When Ta2NiTeSe4 (space group Cmcm) is calculated with r²SCAN+rVV10, the energy above hull is 19 meV/atom, the cohesive energy is 5.10 eV/atom, the states at Fermi level is 0.23 per eV per atom, the unenhanced Sommerfeld coefficient is 4.32 mJ/(mol K²), the density is 7.77 g/cm³ and the formation energy with spin-orbit coupling is -0.739 eV/atom.